DFT results

Compound & Symmetry & Functional & Number of 3p electrons per silicon atom in filled states & Normalized first moment of the occupied Si 3p projected density of states about the VBM [eV] & Number of 2p electrons per oxygen atom in filled states & Normalized first moment of the occupied O 2p projected density of states about the VBM [eV] \\
\hline
monoclinic Li4ScIn3Si8O24 & P2 & r²SCAN & 0.9 & -4.15 & 5.1 & -2.32 \\